[r2SCAN+rVV10] lanthanum platinum telluride (LaPtTe) (No. 12): computed Eg (with SOC) = 0.00 eV
[r2SCAN] intermetallic SrY₅Ag₆ (No. 65): ε2 at 0.5 eV excluding the intraband (Drude) term = 69, ε2 at 0.75 eV excluding the intraband (Drude) term = 47, ε2 at 1 eV excluding the intraband (Drude) term = 21, ε2 at 1.25 eV excluding the intraband (Drude) term = 10, ε2 at 1.5 eV excluding the intraband (Drude) term = 6.1, ε2 at 2 eV excluding the intraband (Drude) term = 4.8
[r2SCAN with HSE06 band edges] Bi₂Sr₂O₂Se₃ (No. 12), substitutional Li impurity at the Sr site: (0/-) CTL above the VBM = 0.01 eV, (0/-) CTL below the CBM = 1.68 eV
[r2SCAN+U+rVV10] thallium manganese iodide (Tl₆MnI₈) (No. 162): formation energy from the elements = -0.7 eV per atom
[r2SCAN+U+rVV10] Co(NO₃)₂·2H₂O (No. 14): Curie–Weiss temperature = -29 K
[mBEEF] intermetallic ScRhAu₂ (No. 123), +1.5% uniaxial strain parallel to [110]: cell volume per atom = 16 A^3/atom
[r2SCAN] Ni4CuAl5 (P4/mmm): C_abs/V of a small sphere in water (400–700 nm) = 19 μm²/μm³, C_abs/V of a small sphere in water (700–1350 nm) = 9.3 μm²/μm³
[r2SCAN+rVV10 shifted to the HSE06 gap] Cd₄TeS₃ (No. 160): ordinary-ray index of refraction at a wavelength of 589 nm = 2.59, RI at 589 nm (along c) = 2.70
[r2SCAN] lead mercury fluoride (PbHg₂F₈) (No. 121): energy above the convex hull = 17 meV/atom, atomization energy per atom = 2.79 eV per atom, density = 7.88 g cm⁻³, energy of formation including the spin-orbit interaction = -1.767 eV per atom
[r2SCAN] intermetallic Y₅Sc (No. 38): shortest Y–Sc distance = 3.52 Å, nearest-neighbour Y–Y distance = 3.52 Å
[SevenNet-l3i5 (machine-learned potential)] barium cadmium oxide (BaCdO₂) (No. 166): elastic stiffness constant C11 = 110.3 GPa, elastic stiffness constant C12 = 86.82 GPa, elastic stiffness constant C13 = 58.89 GPa, elastic stiffness constant C33 = 135.0 GPa, elastic stiffness constant C44 = 28.24 GPa
[r2SCAN] intermetallic Ca₂Ag₂Zn₃ (No. 12): reflectance (λ = 450 nm) = 69 %, reflectance (λ = 550 nm) = 74 %, reflectance (λ = 633 nm) = 75 %, reflectance (λ = 650 nm) = 75 %
[r2SCAN+rVV10] C8H7ClO2S (P21/c): absolute value of the nuclear quadrupole coupling constant of chlorine = 68.9 MHz, maximum chlorine nuclear quadrupole resonance (NQR) frequency = 34.5 MHz
[r2SCAN] intermetallic Ti₃Pd₄Al₂ (No. 12): d(log moment)/d(log volume) = 1.39, bulk modulus = 157 GPa
[r2SCAN] Ce2AgO2S2 (P-3m1): S-site Vzz = 5.94 ×10²¹ V/m², electric field gradient asymmetry η at the sulfur nucleus = 0.00, absolute value of the nuclear quadrupole coupling constant of sulfur = 9.96 MHz, maximum sulfur nuclear quadrupole resonance (NQR) frequency = 4.98 MHz
[r2SCAN] film of Y₃Ge₅ on InAlP₂(001): specific interface energy γi = -0.29 J/m^2